Calculations on HfTaW [Imma] with HISS+SOC yield a volume of the conventional unit cell (12 atoms) of 227.5 Å³.